* VRhIrGa (space group I$\bar{4}$m2): r2SCAN elastic constant C$_{11}$ 324 GPa, elastic constant C$_{12}$ 201 GPa, elastic constant C$_{13}$ 204 GPa, elastic constant C$_{33}$ 358 GPa, elastic constant C$_{44}$ 102 GPa, elastic constant C$_{66}$ 164 GPa
* AsSeI (space group P2$_1$/c): HSE06 computed E$_g$ 2.05 eV
* Sc2Ni2Pt (space group P4/mbm): r2SCAN bare Drude plasma energy 3.97 eV, first (lowest) plasmon energy 11.91 eV, −ε′/ε″ (633 nm) 0.31, solar energy absorption of an opaque layer 39 %, daylight transmittance of a 10 nm film 24 %, width of the hyperbolic region 0.00 eV
* In$_3$(PO$_4$)$_2$ (space group I$\bar{4}$3d): r2SCAN rms vibrational amplitude of indium along a single axis at T = 298 K 0.144 angstrom, rms vibrational amplitude of phosphorus along a single axis at T = 298 K 0.086 angstrom, rms vibrational amplitude of oxygen along a single axis at T = 298 K 0.122 angstrom